First-principles data

Crystal & Symmetry & Method & Result \\
\hline
rhombohedral Co15Ni2Y2 & R-3m & DFT (r2SCAN) & E_hull 24 meV per atom; cohesion energy 4.73 eV per atom; DOS(EF) 0.85 per eV per atom; γ_band 37.8 mJ/(mol K²); density 8.19 g cm⁻³ \\
Ca2La3 & R-3m & DFT (r2SCAN) & E_hull 19 meV per atom; cohesion energy 3.17 eV per atom; DOS(EF) 1.07 per eV per atom; γ_band 12.55 mJ/(mol K²); density 4.10 g cm⁻³ \\
hexagonal SrY2Zn6 & P6/mmm & DFT (r2SCAN) & E_hull 65 meV per atom; cohesion energy 2.43 eV per atom; DOS(EF) 0.81 per eV per atom; γ_band 17.19 mJ/(mol K²); density 5.72 g cm⁻³ \\
orthorhombic Al3Zn3Zr2 & Pmmm & DFT (r2SCAN) & E_hull 6 meV per atom; cohesion energy 3.81 eV per atom; DOS(EF) 0.28 per eV per atom; γ_band 5.36 mJ/(mol K²); density 5.74 g cm⁻³ \\
monoclinic As3Fe4 & C2/m & DFT (r2SCAN) & E_hull 64 meV per atom; cohesion energy 3.92 eV per atom; DOS(EF) 0.58 per eV per atom; γ_band 9.59 mJ/(mol K²); density 7.35 g cm⁻³ \\
KFeZrS3 & Cmcm & DFT (r2SCAN) & E_hull 0.0 meV per atom; cohesion energy 4.78 eV per atom; DOS(EF) 0.25 per eV per atom; γ_band 3.48 mJ/(mol K²); density 3.57 g cm⁻³ \\
RhAuIn4 & P4/mmm & DFT (r2SCAN) & E_hull 2 meV per atom; cohesion energy 3.45 eV per atom; DOS(EF) 0.42 per eV per atom; γ_band 5.94 mJ/(mol K²); density 9.44 g cm⁻³; ΔEf with SOC -0.385 eV per atom \\
KH2C10O8S4 & P-1 & DFT (r2SCAN) & E_hull 212 meV per atom; cohesion energy 5.26 eV per atom; DOS(EF) 0.10 per eV per atom; γ_band 6.0 mJ/(mol K²); density 2.00 g cm⁻³ \\